First-principles data

SrAg2GeSe4 (space group Pmn21) / r²SCAN+rVV10 / field gradient Vzz (Ge): 1.55 ×10²¹ V/m² / field gradient's asymmetry (Ge): 0.42 / quadrupole coupling size (Ge): 7.34 MHz / highest NQR line (Ge): 1.21 MHz